Simulation summary

Task: estimate the SevenNet-l3i5 (machine-learned potential) result for SnSi2O6 in C2.
Answer: volume of the unit cell 265.9 Å³ and number of atoms in the cell 18

Q: What does GGA-PBEsol give for Sc6AsP2Sb3 in C2/m?
A: The unit cell volume (Z = 2) is 512.2 Å³ and the volume per atom is 21.34 Å³.

Q: What does GGA-PBE give for LuI2 in Fm-3m?
A: The cell volume V (Z = 4) is 414.5 Å³.

Q: What does r²SCAN+rVV10 give for CuCdMnPtO6 in Pmma?
A: The unit cell volume is 214.2 Å³ and the number of formula units Z is 2.